DFT results

## tetragonal Ba₄Nb₉HO₁₆ (P4/nmm, #129)
DFT (r2SCAN) results
surface energy of the lowest termination of the easiest face: 0.61 J/m²
work function of the lowest termination of the easiest face: 0.85 eV